DFT results

Crystal; Space group; Functional; Calculated smallest direct gap [eV]
antifluorite Rb2O; Fm-3m; r²SCAN+D4; 2.512